At the HSE06 level, Zn vacancy in Sr2Zn2O2SeS [P3m1] (site 1c at 2/3 1/3 0.26) (remark: further charges may be stable) shows a (2+/0) thermodynamic transition level above the valence band edge of 0.62 eV, a (2+/0) thermodynamic transition level below the conduction band edge of 2.48 eV, a (0/2−) thermodynamic transition level above the valence band edge of 1.24 eV and a (0/2−) thermodynamic transition level below the conduction band edge of 1.86 eV.